HSE06 with independent particles gives zinc-blende Ge0.5Si0.5 (wavelength: 365) an ion-clamped IPA dielectric constant computed on HSE06 bands of 11.04.